| Formula | Symmetry | Functional | Result |
|---|---|---|---|
| Hg2SeTe | Pmc21 | Stillinger-Weber (force field) | unit cell volume (8 atoms) 246.6 Å³; volume per atom 30.82 Å³ |
| L12 TiAl3 | Pm-3m | GGA-PBE | unit cell volume (Z = 1) 63.00 Å³ |
| PbSn5Se6 | C2/m, monoclinic | DFT-LDA | unit cell volume 624.7 Å³; number of atoms in the cell 24 |
| Cr3Fe2Co2 | Cm | GGA-PBEsol | unit cell volume (14 atoms) 151.2 Å³ |
| Cu2As | P4/nmm, tetragonal | r2SCAN meta-GGA | unit cell volume (6 atoms) 83.94 Å³; volume per atom 13.99 Å³ |
| MoGeSi | I4mm, tetragonal | GGA-PBE | unit cell volume 86.83 Å³; number of formula units Z 2 |
| Mg4Sc5In3S16 | P2, monoclinic | r2SCAN+rVV10 | unit cell volume 609.6 Å³; number of atoms in the cell 28 |
| CaYF5 | P2_1/c, monoclinic | r2SCAN+U | unit cell volume 363.7 Å³; number of formula units Z 4 |
| LiGaSe2 | I-42d | GGA-PBEsol | unit cell volume (16 atoms) 373.5 Å³ |
| CuCrO4 | Cmcm | r2SCAN+U | unit cell volume (24 atoms) 282.0 Å³ |
| Sr3W2N6 | I4/mmm, tetragonal | r2SCAN meta-GGA | unit cell volume 328.4 Å³; number of atoms in the cell 22 |
| CrB-type YSi | - | GGA-PBEsol | unit cell volume (8 atoms) 168.5 Å³; volume per atom 21.06 Å³ |
| MgRu3Sb3 | Pm, monoclinic | r2SCAN+rVV10 | unit cell volume 1253 Å³; number of formula units Z 10 |
| SnGe | P63mc | PW91 | unit cell volume 118.9 Å³; number of formula units Z 2; volume per atom 29.71 Å³ |
| CaOs2As2 | I4/mmm, tetragonal | r2SCAN meta-GGA | unit cell volume 183.0 Å³; number of atoms in the cell 10 |
| Y2PoTe | P4/mmm | r2SCAN+SOC | unit cell volume (Z = 1) 122.1 Å³ |
| Rb2AgVSe4 | Fddd, orthorhombic | SevenNet-0 (machine-learned potential) | unit cell volume (Z = 8) 2099 Å³ |
| Ag5VS4Cl2 | Amm2, orthorhombic | r2SCAN+rVV10 | unit cell volume (Z = 2) 508.6 Å³; volume per atom 21.19 Å³ |
| BeCu2PbTe4 | I-4, tetragonal | GGA-PBEsol | unit cell volume (Z = 2) 433.8 Å³ |
| spinel CuRh2S4 | Fd-3m | r2SCAN+rVV10 | unit cell volume 931.8 Å³; number of atoms in the cell 56 |
| BaSc2FeO6 | R-3 | r2SCAN meta-GGA | unit cell volume (hexagonal axes) 397.6 Å³; number of atoms in the cell 30; volume per atom 13.25 Å³ |
| zinc-blende ZnS | F-43m, cubic | PET-OMAD-S (machine-learned potential) | unit cell volume (Z = 4) 153.8 Å³ |
| WAsI | P-6m2, hexagonal | DFT-LDA | unit cell volume (Z = 2) 124.1 Å³ |
| Mg2SCl2 | P-3m1 | r2SCAN meta-GGA | unit cell volume 105.5 Å³; number of formula units Z 1 |
| Sr2CuF6 | Cmce, orthorhombic | r2SCAN meta-GGA | unit cell volume 537.6 Å³; number of formula units Z 4 |
| PdPt3Te4 | C2/m, monoclinic | r2SCAN meta-GGA | unit cell volume (Z = 2) 349.7 Å³ |
| ScOCl | Pmmn, orthorhombic | rev-vdW-DF2 | unit cell volume (6 atoms) 111.3 Å³ |
| Li4Ca4SbPAs2 | Fmm2, orthorhombic | GGA-PBE | unit cell volume 1082 Å³; number of formula units Z 4 |
| chalcopyrite CuInTe2 | - | GGA-PBEsol | unit cell volume 473.1 Å³; number of formula units Z 4 |
| LiMgGa2AlTe4 | P21/c | r2SCAN+rVV10 | unit cell volume 1075 Å³; number of formula units Z 4 |
| Sc2Pt2GaAl3 | Cm, monoclinic | r2SCAN meta-GGA | unit cell volume 274.6 Å³; number of formula units Z 2 |
| BaMgSn | P4/nmm | GGA-PBEsol | unit cell volume 192.0 Å³; number of atoms in the cell 6 |